Simulation summary

DFT (r2SCAN) predicts that La2MgIr4As3 (P-4m2) has a colour CIELAB (L*) of 74, a colour CIELAB (a*) of 0.00, a colour CIELAB (b*) of 0.00 and a colour CIELAB (C*) of 0.00. DFT (r2SCAN) predicts that ZnPtYGe2 (I-4m2, no. 119) has a field gradient Vzz (Ge) of 5.42 ×10²¹ V/m², a quadrupole coupling size (Ge) of 25.7 MHz and a highest NQR line (Ge) of 4.28 MHz. DFT (r2SCAN) predicts that ordered Mg0.75Zn0.25O (Pmmm, no. 47) (at 600 K) has a frequency below which heat is carried (50%) of 89 cm-1 and a frequency below which heat is carried (90%) of 385 cm-1. DFT (r2SCAN) gives Zr2IrCu (P21/m) an elastic constant (C11) of 213 GPa, an elastic constant (C12) of 128 GPa, an elastic constant (C13) of 115 GPa, an elastic constant (C22) of 240 GPa, an elastic constant (C23) of 140 GPa and an elastic constant (C33) of 184 GPa. DFT (PBEsol) gives Ru2CaGeAs (I4mm, no. 107) (+1% biaxial strain in the (100) plane, other dimensions held) a density of states within about 0.2 eV of the Fermi level of 0.551 states/eV per atom, an energy relative to the unstrained cell of 2.858 meV/atom and a mean in-plane stress, positive in tension of 2.534 GPa. DFT (LDA) predicts that fluorapatite (Ca5P3O12F) has a lattice constant a of 9.196 Å and a lattice constant c of 6.762 Å. As measured, it has a = 9.367, c = 6.884 Å (fluorapatite, X-ray diffraction). r2SCAN with HSE06 band edges predicts that a bromine-on-sulfur substitution in ullmannite-type IrBiS (remark: further charges may be stable) has a transition level above valence band (+1/0) of 1.39 eV and a transition level below conduction band (+1/0) of 0.01 eV. DFT (r2SCAN) gives Tm2DyNa3S6 (C2/m, no. 12) an electron density of states mass of 1.4 m_e, an effective density of conduction states at 300 K of 4.1e+19 per cm³, a distance to the next conduction band of 0.51 eV, a hole mass of 0.94 m_e, a hole density of states mass of 1.9 m_e and an effective density of valence states at 300 K of 6.5e+19 per cm³. r2SCAN+rVV10 predicts that Zr4SiTe5 (C2/m, no. 12) has a shear modulus of 37.7 GPa, a Young's modulus of 92.6 GPa, a Poisson ratio of 0.23, a density of 6.31 g/cm³, a hydrostatic bulk modulus of 56.7 GPa and a universal anisotropy index of 0.33. r2SCAN+rVV10 predicts that MnAu2(CN)8·8H2O (P-1, no. 2) has a mean Bader basin volume (Mn) of 9.9 Å³, a mean Bader basin volume (Au) of 20.1 Å³, a mean Bader basin volume (C) of 11.6 Å³, a mean Bader basin volume (O) of 18.8 Å³, a mean Bader basin volume (N) of 22.1 Å³ and a mean Bader basin volume (H) of 1.8 Å³. DFT (r2SCAN) gives SrMg2InSi (I4mm) a mean Bader basin volume (Sr) of 21.0 Å³, a mean Bader basin volume (Mg) of 8.2 Å³, a mean Bader basin volume (In) of 45.8 Å³ and a mean Bader basin volume (Si) of 42.2 Å³. r2SCAN+rVV10 gives orthorhombic Fe3Al2Si4(010) on top of rhombohedral InBO3(10-14) a shortest distance across of 1.80 Å and an interface dipole of -0.98 eV. r2SCAN+rVV10 gives AgPdSb6 (C2/m, no. 12) a states at the Fermi level of 0.44 per eV per atom. DFT (PBEsol) gives K2SO4 (Pnma) a bulk modulus of 31 GPa. r2SCAN+U gives NiP2O7 (R-3, no. 148) an electron mass (in the ab plane) of 2.5 m_e and an electron mass (along c) of 1.6 m_e. DFT (r2SCAN) gives Cu2Ni8Co (C2/m, no. 12) a resistivity times mean free path along worst axis of 9.52 ×10⁻¹⁶ Ω m² and a spin polarisation of current of 75 %. DFT (r2SCAN) gives W2InAgO8 (C2/c, no. 15) a field gradient Vzz (Ag) of -3.71 ×10²¹ V/m², a field gradient's asymmetry (Ag) of 0.06, a field gradient Vzz (In) of 5.07 ×10²¹ V/m², a field gradient's asymmetry (In) of 0.70, a quadrupole coupling size (In) of 94.6 MHz and a highest NQR line (In) of 15.1 MHz. DFT (r2SCAN) predicts that ScMgYS4 (Imma, no. 74) (at 600 K) has a lattice thermal conductivity (a) of 3.8 W/(m K), a lattice thermal conductivity (b) of 4.3 W/(m K) and a lattice thermal conductivity (c) of 4.0 W/(m K). r2SCAN+rVV10 gives C5H8Cu2N4 (Pna21) a distance to the next valence band of 0.00 eV. PBE0 predicts that a gallium-on-hafnium substitution complexed with a tungsten-on-hafnium substitution in ordered Hf0.5Zr0.5O2 (Pc, no. 7) (an ordered alloy) (remark: some electrons of Ga_Hf–W_Hf(-4) may be the host's own; some electrons of Ga_Hf–W_Hf(-7) may be the host's own; Ga_Hf–W_Hf(-7) may not be converged; the host may rearrange around Ga_Hf–W_Hf(-7); a level of Ga_Hf–W_Hf may be missing) has a transition level above valence band (-4/-7) of 5.80 eV. DFT (PBEsol) predicts that a fluorine-on-carbon substitution in MAX-phase GaTi2C (1 in 8) has a density of states within about 0.4 eV of the Fermi level of 0.417 states/eV per atom. r2SCAN+rVV10 gives C10H20Cl2N2O2Si2 (P21/c, no. 14) a nearest neighbours (H–C) of 1.09 Å, a nearest neighbours (C–O) of 1.26 Å, a nearest neighbours (N–C) of 1.32 Å, a nearest neighbours (Si–C) of 1.86 Å and a nearest neighbours (Si–Cl) of 2.31 Å. DFT (r2SCAN) predicts that Co2TiScSb2 (Pmn21, no. 31) has an elastic constant (C11) of 208 GPa, an elastic constant (C12) of 104 GPa, an elastic constant (C13) of 75.0 GPa, an elastic constant (C22) of 209 GPa, an elastic constant (C23) of 75.9 GPa and an elastic constant (C33) of 237 GPa. r2SCAN+rVV10 predicts that ZnErCsSe3 (Cmcm, no. 63) has a vibrational free energy (50 K) of 21 meV/atom, a vibrational free energy (100 K) of 15 meV/atom, a vibrational free energy (200 K) of -12 meV/atom, a vibrational free energy (298 K) of -50 meV/atom, a vibrational free energy (600 K) of -212 meV/atom and a vibrational free energy (1000 K) of -486 meV/atom.